Q: What does r²SCAN+rVV10 with HSE06 band edges give for hexagonal AlB2 (0001) on top of rhombohedral Cs2O (0001) (remark: this method failed a lab check: a barrier's change between two metals on one substrate)?
A: The n-SBH is 1.69 eV and the p-SBH is 0.57 eV.

Task: estimate the optB86b-vdW result for a 2D sheet of NiSe2 (#164) (2L).
Answer: energy of cleavage 0.7 J/m^2

Task: estimate the r²SCAN result for SrLaAuIn (#216).
Answer: bulk modulus 48 GPa

Q: What does r²SCAN give for the (10-12) surface of CaZn2P2 (P-3m1) (ending in half a plane of Ca over Zn)?
A: The tensile surface stress τ averaged over in-plane directions is 0.2 N/m.

Task: estimate the HSE result for MgInGaHfO6 (R3).
Answer: calculated band gap Eg 4.6 eV

Q: What does r²SCAN give for the (31-2) surface of Sr2Ag3Al (Cm)?
A: The specific surface energy is 0.7 J/m^2.

Task: estimate the r²SCAN+U+rVV10 result for MoBr2Cl3 (#2).
Answer: effective mass mn* for electrons 9° away from [1−11] 1.3 m_e, effective mass mn* for electrons 14° away from [1−1−1] 2.8 m_e and conduction-band effective mass 29° off the ac-plane normal 13 m_e

Task: estimate the HSE06+D3 result for GaAlN2 (P-3m1).
Answer: average volume per atom 10 Å3/atom

Task: estimate the r²SCAN result for breyite (CaSiO3) (P-1) (at 600 K).
Answer: median mean free path (MFP) of heat-conducting phonons 8.0 nm, median vg of heat-carrying phonons 3.3 km/s and median lifetime of heat-carrying phonons 2.1 ps

Q: What does r²SCAN+rVV10 give for Pb2GeI6 (R-3m) (remark: has imaginary modes)?
A: The minimum phonon frequency (negative if imaginary) is -41 1/cm, the maximum phonon wavenumber is 167 1/cm and the maximum longitudinal phonon frequency at the Gamma point is 167 1/cm.

Q: What does r²SCAN give for Ni4CuAl2 (#11)?
A: The average volume per atom is 11 Å3/atom.

Task: estimate the r²SCAN result for a F-on-O substitution adjacent to a F interstitial in bixbyite In2O3 (#206) (remark: F_i can rearrange into a lower defect).
Answer: binding energy Eb for (F_{O}-F_{i})⁰ formed from F_{O}⁺¹ + F_{i}⁻¹ (positive means attraction) 0.87 eV

Q: What does r²SCAN with HSE06 band edges give for the K vacancy in K2Si2O5 (#9) (4a site (0.16, 0.22, 0.6), most favorable growth conditions for the defect) (remark: further charges may be stable)?
A: The formation energy with the Fermi level at midgap is 0.11 eV.

Task: estimate the r²SCAN result for Ir2NiGa (P4/mmm).
Answer: average Bader charge of Ir -0.63 e, average Bader charge of Ni 0.37 e and average Bader charge of Ga 0.89 e

Q: What does r²SCAN give for MnFe14Al (#65)?
A: The average volume per atom is 12 Å3/atom.

Task: estimate the r²SCAN+rVV10 result for KCdBr2Cl (P21/m).
Answer: Vzz(K) -1.29 ×10²¹ V/m², electric field gradient asymmetry η at the potassium nucleus 0.71, absolute value of eQV_zz/h at the potassium nucleus 1.89 MHz, maximum potassium nuclear quadrupole resonance (NQR) frequency 1.02 MHz, Vzz(Cd) -5.98 ×10²¹ V/m² and electric field gradient asymmetry η at the cadmium nucleus 0.60

Q: What does GGA-PBEsol give for Hf3ZrSb2As2 (P-3m1) (P-3m1 order with 5% unlike pairs)?
A: The D(E) averaged from about 0.4 eV below to about 0.4 eV above EF is 0.269 states/eV per atom and the total energy with respect to the P3m1-ordered phase is 1.131 meV/atom.

Task: estimate the r²SCAN result for the Zn-on-Al or Zn-on-Ga substitutional defect at the interface of AlN on (0001) GaN (2.85 × 10¹⁴ atoms per square centimeter).
Answer: E_rel (Ga site, GaN interior, main interface site = 0) 0.05 eV, ΔE vs. main interface site (replacing Ga, GaN atomic layer 5) 0.02 eV, energy to move the dopant from the main interface site to the Ga site in the third atomic layer of GaN 0.01 eV, relative energy E_rel at the gallium site in the 1st atomic plane of GaN (main interface site taken as zero) 0.00 eV, E(Al site, 2nd AlN atomic layer) − E(main interface site) 0.07 eV and E_rel (Al site, AlN interior, main interface site = 0) 0.26 eV

Q: What does r²SCAN give for La2HfZrP4 (#10)?
A: The unscreened free-electron (Drude) plasma energy is 4.53 eV, the lowest of the three principal unscreened plasma energies is 4.35 eV, the lowest-energy plasmon is 16.32 eV, the solar absorptance at zero transmittance is 57 %, the luminous transmittance T_lum for a 10 nm thin film is 40 % and the spectral extent of optical hyperbolicity is 0.00 eV.

Q: What does r²SCAN+rVV10 give for TlAsI4 (C2/c)?
A: The energy above the convex hull is 82 meV/atom, the E_coh per atom is 2.17 eV per atom, the D_calc is 4.54 g/cm³ and the formation enthalpy with spin-orbit coupling is -0.264 eV per atom.

Task: estimate the r²SCAN+U result for a random substitutional alloy of GdTixCr1−xO3 (x = 0.25) (#62).
Answer: mean abs. μ_spin in Gd spheres 6.85 Bohr magnetons, mean abs. μ_spin in Cr spheres 2.38 Bohr magnetons and mean abs. μ_spin in Ti spheres 0.63 Bohr magnetons

Q: What does HSEsol give for BaCu2O2 (#141) ((110)-plane biaxial strain: -3%)?
A: The calculated band gap Eg is 2.3 eV.

Task: estimate the r²SCAN+rVV10 result for C11H8Cl2N2O2 (P-1).
Answer: me* 2.90 m_e

Task: estimate the r²SCAN result for BaMgPF (#129).
Answer: band gap pressure coefficient 7.7 meV/GPa, calculated ∂Eg/∂(ln V) -0.40 eV, calculated change in the smallest direct energy gap per unit volumetric strain -0.40 eV and hydrostatic bulk modulus 51.3 GPa